Task: estimate the DFT (r2SCAN) result for Ta₅N₆ [P6₃/mcm] (rich: N).
Answer: surface energy of the lowest termination of the easiest face at the N-rich limit 1.92 J/m²